Simulation summary

Q: What does DFT-r2SCAN give for TiNbAl2 [P4/mmm]?
A: The net magnetic moment μ is 0.00 μ_B/atom.

Q: What does r2SCAN+D4 give for BiO(HCO2) [P21/m, no. 11]?
A: The net magnetic moment μ is 0.00 μ_B/atom.

Task: estimate the r2SCAN+rVV10 result for Rb2Ni3O4 [R-3m, no. 166].
Answer: net magnetic moment μ 0.00 μ_B/atom

Task: estimate the vdW-DF-cx result for Tl2SbF5 [Fmm2, no. 42].
Answer: net magnetic moment μ 0.00 μ_B/atom

Task: estimate the r2SCAN+rVV10 result for Li2BaP2 [I4/mmm].
Answer: net magnetic moment μ 0.00 μ_B/atom

Q: What does DFT-r2SCAN give for fcc gadolinium trihydride?
A: The net magnetic moment μ is 1.75 μ_B/atom.

Q: What does DFT-r2SCAN give for BaHgIn [P63/mmc, no. 194]?
A: The net magnetic moment μ is 0.00 μ_B/atom.

Task: estimate the r2SCAN+rVV10 result for Ac2BiAs [R-3m, no. 166].
Answer: net magnetic moment μ 0.00 μ_B/atom

Q: What does DFT-r2SCAN give for NaB2CN [Pbcm, no. 57]?
A: The net magnetic moment μ is 0.00 μ_B/atom.

Q: What does r2SCAN+rVV10 give for KSn2Cl5 [I4/mcm, no. 140]?
A: The net magnetic moment μ is 0.00 μ_B/atom.

Q: What does DFT-r2SCAN give for CoMnSe3 [Cc, no. 9]?
A: The net magnetic moment μ is 0.00 μ_B/atom.

Q: What does DFT-r2SCAN give for Hf3Pt3Al2 [P63/mcm, no. 193]?
A: The net magnetic moment μ is 0.00 μ_B/atom.

Q: What does optB86b-vdW give for TlSrF5 [P4/mmm]?
A: The net magnetic moment μ is 0.00 μ_B/atom.

Q: What does DFT-r2SCAN give for LuY(BO3)2 [R-3, no. 148]?
A: The net magnetic moment μ is 0.00 μ_B/atom.

Q: What does DFT-r2SCAN give for CsCu2NiF9 [Cmmm, no. 65]?
A: The net magnetic moment μ is 0.00 μ_B/atom.

Task: estimate the DFT-r2SCAN result for MgGa2 [Cmmm, no. 65].
Answer: net magnetic moment μ 0.00 μ_B/atom

Task: estimate the DFT-PBEsol result for Gd2Pd2Pb [P4/mbm, no. 127].
Answer: net magnetic moment μ 2.83 μ_B/atom

Task: estimate the DFT-r2SCAN result for Hf2Pd3 [I4/mmm].
Answer: net magnetic moment μ 0.00 μ_B/atom

Task: estimate the DFT-r2SCAN result for Li4GeSi [R3m].
Answer: net magnetic moment μ 0.00 μ_B/atom

Q: What does r2SCAN+rVV10 give for BaReO3Cl3 [Cm, no. 8]?
A: The net magnetic moment μ is 0.00 μ_B/atom.

Q: What does DFT-r2SCAN give for NbAu2 [P6/mmm, no. 191]?
A: The net magnetic moment μ is 0.00 μ_B/atom.

Q: What does DFT-r2SCAN give for Ba2TiSnO6 [Fm-3m, no. 225]?
A: The net magnetic moment μ is 0.00 μ_B/atom.

Q: What does r2SCAN+rVV10 give for ordered Cs0.5Li1.5S [C2/m, no. 12]?
A: The net magnetic moment μ is 0.00 μ_B/atom.

Task: estimate the DFT-r2SCAN result for LuRh6SiAs3 [P-6m2, no. 187].
Answer: net magnetic moment μ 0.00 μ_B/atom

Task: estimate the DFT-r2SCAN result for Y2RhSi3 [P6/mmm, no. 191].
Answer: net magnetic moment μ 0.00 μ_B/atom

Q: What does r2SCAN+rVV10 give for (H3O)Ge2H2Br [P3m1]?
A: The net magnetic moment μ is 0.00 μ_B/atom.

Task: estimate the r2SCAN+D4 result for ZrNbI5 [P-1, no. 2].
Answer: net magnetic moment μ 0.00 μ_B/atom

Task: estimate the DFT-r2SCAN result for LiBeSi [P-6m2].
Answer: net magnetic moment μ 0.00 μ_B/atom

Task: estimate the r2SCAN+rVV10 result for Cs2HgPdF6 [I4/mmm, no. 139].
Answer: net magnetic moment μ 0.00 μ_B/atom

Task: estimate the r2SCAN+rVV10 result for thallium oxychloride [P42/nmc, no. 137].
Answer: net magnetic moment μ 0.00 μ_B/atom

Task: estimate the r2SCAN+U result for spinel magnesium cobaltite.
Answer: net magnetic moment μ 0.00 μ_B/atom

Q: What does r2SCAN+rVV10 give for cuprous aluminum tetrachloride [Pc, no. 7]?
A: The net magnetic moment μ is 0.00 μ_B/atom.